Calculated properties

stannite-type copper cobalt tin sulfide, (001)-oriented surface, terminated by half a layer of Cu over 2 S by r²SCAN => local magnetic moment of the topmost Co atoms 2.28 Bohr magnetons
cubic LaRu₂ (100)/hexagonal MgTe (112̄0) contact by r2SCAN+rVV10 with HSE06 band edges (remark: this method failed a lab check: a barrier's change between two metals on one substrate) => Φ_Bn 1.30 eV, Φ_Bp 1.82 eV
Rb2AgVSe4 (space group Fddd), at 300 K by r2SCAN+rVV10 => κ-weighted median phonon group velocity for transport along the most conductive direction 1.1 km/s, median lifetime of heat-carrying phonons along the direction of highest thermal conductivity 3.3 ps
epsilon-Cu₃Sn (space group Cmcm), (130)-oriented surface, terminated by Cu (out of Cu₂Sn₂) over CuSn (out of Cu₃Sn), half a layer of Cu, half a layer of Cu₂Sn₂, Cu₂Sn (out of Cu₃Sn) and 4 Cu by r²SCAN => electron work function 4.5 eV
In₃Pt₂Ti₃ (space group P6̄2m) by r²SCAN => In 5p PDOS per atom integrated over occupied states 2.4, centre of gravity of the occupied In 5p states with respect to the Fermi energy -3.43 eV
Ba2YFeO5 (space group Cmc21) by HSE => calculated E_gap 4.2 eV
Al₂Ca₅Ge₂N₈ (space group Pbcn) by r²SCAN => electric field gradient V_zz at Al 2.78 ×10²¹ V/m², asymmetry parameter of the electric field gradient at Al 0.67, magnitude of e²qQ/h at the Al site 9.85 MHz, highest Al NQR frequency 2.75 MHz, electric field gradient V_zz at Ge 11.1 ×10²¹ V/m², asymmetry parameter of the electric field gradient at Ge 0.76
rhombohedral LaAlO₃ (011̄2)/orthorhombic Bi₂GeO₅ (100) junction by r2SCAN+rVV10 => minimum interfacial distance 2.12 Å
Bi₂In₂La₂O (space group I4/mmm) by optB86b-vdW => DOS near E_F (about ±0.2 eV) 0.563 states/eV per atom
C₂FY₄ (space group Imma) by r²SCAN => Bader volume averaged over Y sites 17.7 Å³, Bader volume averaged over C sites 20.4 Å³, Bader volume averaged over F sites 14.1 Å³
I₄MgRbTl (space group P2₁/m) by r2SCAN+rVV10 => nearest-neighbour bond length d(Mg–I) 2.70 Å, nearest-neighbour bond length d(Tl–I) 3.50 Å, nearest-neighbour bond length d(Rb–I) 3.59 Å
smithsonite (zinc carbonate), (101̄4)-oriented surface, terminated by O over ZnCO, from the bulk band edges by r²SCAN => E_vac − E_VBM 7.3 eV
Ba₅Ho₈Mn₄O₂₁ (space group I4/m) by r2SCAN+U => square root of the per-axis mean-square displacement (MSD) of Ba at 298 K 0.085 Å, square root of the per-axis mean-square displacement (MSD) of Ho at 298 K 0.063 Å, square root of the per-axis mean-square displacement (MSD) of Mn at 298 K 0.071 Å, square root of the per-axis mean-square displacement (MSD) of O at 298 K 0.086 Å
Ti4ZnSnC2 (space group P-6m2) by r²SCAN => rigidity modulus 95.1 GPa, Young's modulus 232 GPa, lateral contraction ratio ν 0.22, density ρ 5.80 g/cm^3, K 139 GPa, universal elastic anisotropy index 0.16
GeNb₅ (space group P2/m) by r²SCAN => average volume per atom 17 Å^3/atom
I₆KRb₅ (space group C2/m) by r2SCAN+rVV10 => nearest-neighbour bond length d(K–I) 3.56 Å, nearest-neighbour bond length d(Rb–I) 3.63 Å
CuTe₃Y₄ (space group Cmmm) by r2SCAN+rVV10 => elastic stiffness constant C11 103 GPa, elastic stiffness constant C12 25.9 GPa, elastic stiffness constant C13 66.2 GPa, elastic stiffness constant C22 139 GPa, elastic stiffness constant C23 18.6 GPa, elastic stiffness constant C33 108 GPa
GaS₆Sb₂Sc (space group Pm) by GGA-PBEsol => directional harmonic mean hole mass ⟨1/m_h*⟩⁻¹ 0.519 m₀, Voigt–Reuss–Hill shear modulus 16.31 GPa, Hill-averaged Young's modulus 41.43 GPa, ν_H 0.270, longitudinal sound speed in the polycrystalline material 3.668 km/s
Al₄La (space group I4/mmm) by r²SCAN => axial strain ε_a (%) at a volume strain of 1% 0.39, % change in c per 1% change in cell volume 0.22
RuSeTe (space group P2₁3), (001)-oriented surface, slab thickness = 6.2 Å by HISS => calculated E_gap 2.1 eV
VO₂ (vanadium dioxide) (space group C2/c), calculated at 300 K by r2SCAN+U => single-grain lattice thermal conductivity κ_l (a axis, 100 nm grain) 11 W m-1 K-1, single-grain lattice thermal conductivity κ_l (b axis, 100 nm grain) 7.8 W m-1 K-1, intragranular κ_lat along the c axis (grain size 100 nm) 10 W m-1 K-1
Bi₂CaO₅ (space group P2₁/c) by r²SCAN => formation energy -1.6 eV atom⁻¹
Cd5SnS5Te (space group P3m1) by GGA-PBEsol => formation energy -0.4 eV atom⁻¹
CuPd₃Se₆ (space group R3) by r2SCAN+rVV10 => DOS near E_F (about ±0.4 eV) 0.411 states/eV per atom
Eu3Ir4Ge4 (space group I-43m) by r²SCAN => average Eu Bader charge 1.37 e, average Ir Bader charge -1.07 e, average Ge Bader charge 0.05 e
AgCrS2 (space group P63/mmc) by r²SCAN => formation energy relative to the convex hull 0.0 meV per atom, atomization energy per atom 3.81 eV atom⁻¹, density ρ 4.75 g/cm^3
BaZnCoF7 (space group P21/c) by r2SCAN+U => calculated E_gap 2.1 eV
CaO₆S₂ (space group R3), 2D slab, 2 monolayers by SevenNet-l3i5+D3(BJ) (machine-learned potential) => cleaving energy 0.2 J m⁻²
S₃SnSr (space group Pnma) by r2SCAN+rVV10 => density ρ 4.45 g/cm^3, formation energy with respect to competing phases -23 meV per atom, atomization energy per atom 4.27 eV atom⁻¹
gamma-indium(III) selenide, (0001)-oriented surface by r2SCAN+rVV10 (remark: perhaps lowered by a distortion) => specific surface energy 0.4 J m⁻²
AgCs₂NbS₄ (space group Fddd) by r2SCAN+rVV10 => electron effective mass along c 2.0 m₀, conduction-band effective mass along b 2.1 m₀, electron effective mass along [100] 2.2 m₀
Fe₄Ge₂Zr₃ (space group P6̄2m) by r²SCAN => formation energy -0.4 eV atom⁻¹